Simulation summary

Calculations on potassium tetrafluoroferrate(III) (space group Pnma) with r²SCAN+U yield a computed min. direct gap of 3.62 eV.

With r²SCANh, we obtain for α-arsenic telluride a computed min. direct gap of 0.96 eV. Experimentally, As2Te3 (C2/m) has a band gap of 1.0 eV (298 K).

Calculations on Rb<sub>4</sub>Ag<sub>2</sub>BiSb (space group Amm2) with HSE06 hybrid DFT yield a computed min. direct gap of 1.67 eV, a computed band gap with SOC of 1.35 eV and a computed min. direct gap (incl. SOC) of 1.50 eV.

Calculations on Sr2Sc2O5 (space group Pbam) with HSE06 hybrid DFT yield a computed min. direct gap of 4.36 eV and a computed band gap with SOC of 4.34 eV.

Calculations on RbLiCe<sub>2</sub>Se<sub>4</sub> (space group Cmcm) with r²SCAN+rVV10 yield a computed min. direct gap of 0.66 eV.

With HSE06 hybrid DFT, we obtain for indium(III) telluride (space group Cc) a computed min. direct gap of 1.21 eV, a computed band gap with SOC of 1.02 eV and a computed min. direct gap (incl. SOC) of 1.02 eV. In experiments on In2Te3 (F-43m), the smallest direct gap is 1.14 eV (298 K). In experiments on In2Te3 (sphalerite, F-43m), the band gap is 1.04 eV.

With GW (G0W0@r²SCAN), we obtain for GaAl<sub>2</sub>P<sub>3</sub> (space group Cc) a computed min. direct gap of 2.94 eV, a QP weight at the VBM of 0.77, a quasiparticle weight at the conduction band minimum of 0.80, a computed band gap with SOC of 2.58 eV and a computed min. direct gap (incl. SOC) of 2.94 eV.

With HSE06 hybrid DFT, we obtain for K<sub>3</sub>Ta<sub>2</sub>MoO<sub>9</sub> (space group C2/m) a computed min. direct gap of 0.94 eV.

With GW (G0W0@r²SCAN), we obtain for Mg<sub>4</sub>HgS<sub>5</sub> (space group R3m) a computed min. direct gap of 2.69 eV, a QP weight at the VBM of 0.76, a quasiparticle weight at the conduction band minimum of 0.80, a computed band gap with SOC of 2.66 eV and a computed min. direct gap (incl. SOC) of 2.66 eV.

Calculations on Ba<sub>6</sub>CeO<sub>8</sub> (space group Fm-3m) with HSE06 hybrid DFT yield a computed min. direct gap of 4.22 eV and a computed band gap with SOC of 4.06 eV.

With HSE06 hybrid DFT, we obtain for Ag<sub>7</sub>MnGaSn<sub>3</sub>Te<sub>4</sub>Se<sub>8</sub> (space group P1) a computed min. direct gap of 1.00 eV.

Calculations on Ni4VO4(PO4)F2 (space group P21) with r²SCAN+U yield a computed min. direct gap of 3.05 eV.